Calculated properties

Formula & Symmetry & Functional & Calculated band-gap energy [eV] \\
\hline
La$_2$Mg$_5$ & Ibam, orthorhombic & r2SCAN & 0.00 \\